GGA-PBEsol predicts that YSc5WO12 (space group P1) (+2% biaxial strain in the (001) plane) has a static dielectric constant of 33.3. GGA-PBEsol predicts that LiZrIrPb (space group F-43m) has a static dielectric constant of 30.1.